Computed values

* CaMnN2 in #62: DFT-HSE06 theoretical VBM–CBM gap 0.00 eV
* Gd3NiPdAgIn3 in #174: DFT-r2SCAN V_zz(Gd) 2.54 ×10²¹ V/m², η_Q(Gd) 0.11, Gd NQCC (absolute value) 78.1 MHz, max. NQR freq. (Gd) 39.1 MHz, V_zz(Ni) 2.80 ×10²¹ V/m², η_Q(Ni) 0.00
* Pt2Cd in #227: r2SCAN+rVV10 bulk elastic modulus 186 GPa
* DyYO2(CN2) in P3m1: DFT-r2SCAN cell volume per atom 13.9 Å3/atom
* Ag2PdBr8 in #12: r2SCAN+rVV10 formation energy -0.23 eV/atom
* SrP3 in #12, point defect S(P), 8j, frac. coords. 0.15 0.25 0.99: DFT-HSE06 (remark: further charges may be stable) E(1+/1-) - E_VBM 0.62 eV, E_CBM - E(1+/1-) 0.35 eV
* monolayer WSe2 on graphite: r2SCAN+rVV10 energy per unit area to separate the interface into unrelaxed slabs 0.333 J/m², interfacial spacing 3.536 Å, contact work function 4.298 eV, E_vac(with sheet) − E_vac(without sheet) 0.207 eV
* WMo3S8 in #187: r2SCAN+rVV10 V_zz(W) -17.7 ×10²¹ V/m², η_Q(W) 0.00
* SbSeS in #8: rev-vdW-DF2 electron effective mass m* 0.21 m0
* Mg2Ag2AsP in #129, superlattice period 2 + 2: DFT (LDA) (remark: doubtful: it includes the strain energy of another functional's geometry) formation energy -0.27 eV/atom
* In6SnBi in #123: DFT-r2SCAN bulk resistivity times mean free path along the axis where the product is largest 11.4 ×10⁻¹⁶ Ω m²
* Pd4CuBi in #12: DFT-r2SCAN formation energy -0.15 eV/atom
* LaY2Al9 in #166: DFT-r2SCAN spectral extent of optical hyperbolicity 0.00 eV, average imaginary part of the interband relative permittivity (800–2500 nm) 63
* TlGdZnSe3 in #63: r2SCAN+rVV10 effective mass of holes in the a direction 0.67 m0, b-axis hole effective mass 0.75 m0, m_h* along c 0.99 m0
* Pd(111) on LaGaO3(100) (orthorhombic perovskite structure): r2SCAN+rVV10 with HSE06 band edges barrier height Φ_Bn 2.63 eV
* V5Te4 in #12, for T = 300 K: DFT-r2SCAN a-axis lattice thermal conductivity 4.0 W m⁻¹ K⁻¹, κ_ph ∥ b 11 W m⁻¹ K⁻¹, lattice thermal conductivity κ_l in the c direction 4.3 W m⁻¹ K⁻¹